Simulation summary

When Sc3Pt4In (Pmma) is calculated with r2SCAN meta-GGA, the real part of the relative permittivity at 633 nm is -7.1 and the optical dielectric constant (imaginary part, 633 nm) is 6.1. When Zn3Ga7 (C2/m) is calculated with r2SCAN meta-GGA, the real part of the relative permittivity at 633 nm is -59 and the optical dielectric constant (imaginary part, 633 nm) is 19. We ran r2SCAN meta-GGA on Ca2RhCu (Amm2) and found that its real part of the relative permittivity at 633 nm is -3.1 and its optical dielectric constant (imaginary part, 633 nm) is 15. When La8Zn2Si (C2/m) is calculated with r2SCAN meta-GGA, the real part of the relative permittivity at 633 nm is -9.9 and the optical dielectric constant (imaginary part, 633 nm) is 24. We ran r2SCAN meta-GGA on Sc2NiRhIn4 (Amm2) and found that its real part of the relative permittivity at 633 nm is 0.54 and its optical dielectric constant (imaginary part, 633 nm) is 17. We ran r2SCAN meta-GGA on UNpNiOs (F-43m) and found that its real part of the relative permittivity at 633 nm is 8.2 and its optical dielectric constant (imaginary part, 633 nm) is 51. We ran r2SCAN meta-GGA on TiP-type HfAs and found that its real part of the relative permittivity at 633 nm is -2.6 and its optical dielectric constant (imaginary part, 633 nm) is 18. We ran r2SCAN meta-GGA on NbV5Mo6 (Immm) and found that its real part of the relative permittivity at 633 nm is -1.4 and its optical dielectric constant (imaginary part, 633 nm) is 28. When HfNb2Cr8Al (R3m) is calculated with r2SCAN meta-GGA, the real part of the relative permittivity at 633 nm is 2.7 and the optical dielectric constant (imaginary part, 633 nm) is 42. When TbMg (Pm-3m) is calculated with r2SCAN meta-GGA, the real part of the relative permittivity at 633 nm is -1.7 and the optical dielectric constant (imaginary part, 633 nm) is 20. When TaV2W2Si10 (I4/mmm) is calculated with r2SCAN meta-GGA, the real part of the relative permittivity at 633 nm is 19 and the optical dielectric constant (imaginary part, 633 nm) is 15. We ran r2SCAN meta-GGA on Pt9AuGa2 (P4/mmm) and found that its real part of the relative permittivity at 633 nm is -5.5 and its optical dielectric constant (imaginary part, 633 nm) is 33. We ran r2SCAN meta-GGA on NbNiAu (C2/m) and found that its real part of the relative permittivity at 633 nm is 4.0 and its optical dielectric constant (imaginary part, 633 nm) is 26. We ran r2SCAN meta-GGA on Y2Ru2Sn (Immm) and found that its real part of the relative permittivity at 633 nm is 0.35 and its optical dielectric constant (imaginary part, 633 nm) is 18. We ran r2SCAN meta-GGA on Mg8RhSn2 (Immm) and found that its real part of the relative permittivity at 633 nm is -2.4 and its optical dielectric constant (imaginary part, 633 nm) is 36. We ran r2SCAN meta-GGA on CuAuAl2 (Pmm2) and found that its real part of the relative permittivity at 633 nm is -16 and its optical dielectric constant (imaginary part, 633 nm) is 27. When Sr2MgAg4Ge3 (P-4m2) is calculated with r2SCAN meta-GGA, the real part of the relative permittivity at 633 nm is -6.4 and the optical dielectric constant (imaginary part, 633 nm) is 12. When SrNiZnGe2 (I-4m2) is calculated with r2SCAN meta-GGA, the real part of the relative permittivity at 633 nm is 7.8 and the optical dielectric constant (imaginary part, 633 nm) is 12. When Pd9Cu2In (P4/mmm) is calculated with r2SCAN meta-GGA, the real part of the relative permittivity at 633 nm is -13 and the optical dielectric constant (imaginary part, 633 nm) is 18. We ran r2SCAN meta-GGA on RhPtZn4Ge2 (P-6m2) and found that its real part of the relative permittivity at 633 nm is 6.5 and its optical dielectric constant (imaginary part, 633 nm) is 21. We ran r2SCAN meta-GGA on CsMg4Pb2 (R-3m) and found that its real part of the relative permittivity at 633 nm is 3.4 and its optical dielectric constant (imaginary part, 633 nm) is 21. When Mg2Co3Cu (R-3m) is calculated with r2SCAN meta-GGA, the real part of the relative permittivity at 633 nm is -8.3 and the optical dielectric constant (imaginary part, 633 nm) is 16. We ran r2SCAN meta-GGA on CaIr4As12 (Im-3) and found that its real part of the relative permittivity at 633 nm is 23 and its optical dielectric constant (imaginary part, 633 nm) is 5.0. We ran r2SCAN+rVV10 on BaSrAu (P3m1) and found that its real part of the relative permittivity at 633 nm is -9.0 and its optical dielectric constant (imaginary part, 633 nm) is 8.0. We ran r2SCAN meta-GGA on LaPd3Zn2 (P6/mmm) and found that its real part of the relative permittivity at 633 nm is -4.1 and its optical dielectric constant (imaginary part, 633 nm) is 16. When ScMgZn10 (Pmmm) is calculated with r2SCAN meta-GGA, the real part of the relative permittivity at 633 nm is -0.64 and the optical dielectric constant (imaginary part, 633 nm) is 27. We ran r2SCAN meta-GGA on Pd6Zn5Al (Immm) and found that its real part of the relative permittivity at 633 nm is -7.3 and its optical dielectric constant (imaginary part, 633 nm) is 8.4. We ran r2SCAN meta-GGA on La6FeIn2 (I4/mmm) and found that its real part of the relative permittivity at 633 nm is 0.62 and its optical dielectric constant (imaginary part, 633 nm) is 20. When ScMg2Pt (F-43m) is calculated with r2SCAN meta-GGA, the real part of the relative permittivity at 633 nm is 2.8 and the optical dielectric constant (imaginary part, 633 nm) is 9.5. We ran r2SCAN meta-GGA on V3Ru4Si (R-3m) and found that its real part of the relative permittivity at 633 nm is 16 and its optical dielectric constant (imaginary part, 633 nm) is 43. When Ta2NiZn3 (P63/mmc) is calculated with r2SCAN meta-GGA, the real part of the relative permittivity at 633 nm is -1.8 and the optical dielectric constant (imaginary part, 633 nm) is 19. When SrZnAs2 (I4/mmm) is calculated with r2SCAN meta-GGA, the real part of the relative permittivity at 633 nm is 3.6 and the optical dielectric constant (imaginary part, 633 nm) is 1.8.